{"compound": "KSb2O4H2Te2", "space_group": "R-3, No. 148", "method": "r²SCAN", "mean Bader charge (K) [e]": 0.88, "mean Bader charge (Sb) [e]": 1.82, "mean Bader charge (O) [e]": -1.30, "mean Bader charge (H) [e]": 0.62, "mean Bader charge (Te) [e]": -0.28}
{"compound": "WTeSe3I", "space_group": "P-1, No. 2", "method": "r2SCAN+rVV10", "mean Bader charge (W) [e]": 1.22, "mean Bader charge (Te) [e]": 0.18, "mean Bader charge (Se) [e]": -0.34, "mean Bader charge (I) [e]": -0.38}
{"compound": "Bi12FeO20", "space_group": "I222, No. 23", "method": "r2SCAN+U", "mean Bader charge (Bi) [e]": 1.89, "mean Bader charge (Fe) [e]": 1.80, "mean Bader charge (O) [e]": -1.22}
{"compound": "Zr2Se2S", "space_group": "C2/c, No. 15", "method": "r²SCAN", "mean Bader charge (Zr) [e]": 1.85, "mean Bader charge (Se) [e]": -1.18, "mean Bader charge (S) [e]": -1.34}